LiSrYSe3 [C2/m] by DFT-HSE06 → calculated minimum direct band gap 2.39 eV, calculated E_g (with SOC) 2.05 eV